According to r2SCAN meta-GGA, KCdSb [P6<sub>3</sub>/mmc, #194] has a total spin moment of 0.00 μB per formula unit.

At the r2SCAN+rVV10 level, ZrSnS<sub>4</sub> [P-3m1, #164] shows a total spin moment of 0.00 μB per formula unit.

At the r2SCAN meta-GGA level, YMnC<sub>2</sub> [Amm2, #38] shows a total spin moment of 2.49 μB per formula unit.

At the r2SCAN meta-GGA level, TlCrGeS<sub>3</sub> [P2<sub>1</sub>/m, #11] shows a total spin moment of 3.0 μB per formula unit.

At the DFT (PBE) level, Mn<sub>6</sub>ZnSi<sub>4</sub> [R-3m, #166] (remark: another spin order may be lower) shows a total spin moment of 10.19 μB per formula unit.

According to HSE06 hybrid DFT, CsHTe [P4/nmm, #129] has a total spin moment of 0.00 μB per formula unit.

At the PBEsol+SOC level, TiVS4 [P2/m] (remark: another spin order may be lower) shows a total spin moment of 0.82 μB per formula unit.

At the r2SCAN meta-GGA level, Ba<sub>2</sub>HfS<sub>5</sub> [P-1, #2] shows a total spin moment of 0.00 μB per formula unit.

According to r2SCAN meta-GGA, NiZnVO<sub>4</sub> [Cmcm, #63] has a total spin moment of 0.00 μB per formula unit.

At the HSE06 hybrid DFT level, RbTiO(OH)<sub>3</sub> [R-3, #148] shows a total spin moment of 0.00 μB per formula unit.

At the OFR2 level, MnFe<sub>8</sub>Ni<sub>3</sub> [Pmmm, #47] (remark: another spin order may be lower) shows a total spin moment of 26.85 μB per formula unit.

According to r2SCAN+U, Mg2FeO4 [Cmmm] has a total spin moment of 0.00 μB per formula unit.

At the r2SCAN meta-GGA level, Mg<sub>3</sub>Nb<sub>6</sub>O<sub>11</sub> [P-3m1, #164] shows a total spin moment of 0.00 μB per formula unit.

At the r2SCAN+rVV10 level, Y<sub>3</sub>MgRu<sub>2</sub> [P4/mmm, #123] shows a total spin moment of 0.00 μB per formula unit.

According to r2SCAN meta-GGA, WRuIr<sub>2</sub>Pt [P2<sub>1</sub>/m, #11] (remark: the magnetic order is undecided) has a total spin moment of 0.00 μB per formula unit.

According to r2SCAN meta-GGA, Sc<sub>9</sub>Mg<sub>3</sub>B<sub>12</sub>F<sub>2</sub> [P31m, #157] has a total spin moment of 0.71 μB per formula unit.

According to DFT-LDA, Sc<sub>2</sub>MnOs<sub>2</sub>Sn [P-3m1, #164] (remark: another spin order may be lower) has a total spin moment of 2.77 μB per formula unit.

According to r2SCAN meta-GGA, La<sub>3</sub>Sc<sub>2</sub>AlO<sub>9</sub> [C2/c, #15] has a total spin moment of 0.00 μB per formula unit.

At the r2SCAN meta-GGA level, AgAuO2 [P21/c] shows a total spin moment of 0.00 μB per formula unit.

At the AM05 level, Cu<sub>2</sub>MnSnSSe<sub>3</sub> [Cm, #8] (remark: other calculations of this phase find no net moment) shows a total spin moment of 4.93 μB per formula unit.

According to r2SCAN meta-GGA, Mn<sub>3</sub>Pd<sub>7</sub> [C2/m, #12] (remark: not the ground state) has a total spin moment of 14.09 μB per formula unit.

According to r2SCAN meta-GGA, BaRu<sub>2</sub>H<sub>6</sub> [Fd-3m, #227] has a total spin moment of 0.00 μB per formula unit.

At the r2SCAN+rVV10 level, RuIrTaSe<sub>6</sub> [P-31c, #163] shows a total spin moment of 0.00 μB per formula unit.

According to r2SCAN+D4, H<sub>2</sub>IClO<sub>5</sub> [Cm, #8] has a total spin moment of 0.00 μB per formula unit.

At the HSE06 hybrid DFT level, FeInO4 [I41md] shows a total spin moment of 0.00 μB per formula unit.

According to r2SCAN meta-GGA, SrNi<sub>12</sub>B<sub>6</sub> [R-3m, #166] has a total spin moment of 0.00 μB per formula unit.

According to HSE06 hybrid DFT, ε-Ag<sub>2</sub>V<sub>4</sub>O<sub>11</sub> [C2/m, #12] has a total spin moment of 0.00 μB per formula unit.

At the r2SCAN meta-GGA level, AgMnCrS4 [Imma] shows a total spin moment of 6.00 μB per formula unit.

According to MS-B86bl, UGeO<sub>4</sub> [I4<sub>1</sub>/a, #88] (remark: other calculations of this phase find no net moment) has a total spin moment of 2.00 μB per formula unit.

At the MGGAC level, Y2Mn3FeSi4 [P-4m2] shows a total spin moment of 8.55 μB per formula unit.

According to r2SCAN meta-GGA, Y3FeNi8 [R-3m] has a total spin moment of 4.27 μB per formula unit.

At the r2SCAN+U level, Fe<sub>2</sub>Ti<sub>3</sub>Sn(PO<sub>4</sub>)<sub>6</sub> [P1, #1] shows a total spin moment of 6.00 μB per formula unit.